Simulation summary

Compound	Symmetry	Theory	Effective density of states in the valence band at room temperature [per cm³]	VB1–VB2 splitting in the spin channel of the VBM [eV]	E_VBM − E_VBM(opposite spin) [eV]
C24H18CuN2O8	P-1	r²SCAN+rVV10	4.3e+20	0.04	0.04
C₃₂H₂₆CoF₆N₄O₆	P1̄	r²SCAN+rVV10	3e+20	0.08	0.58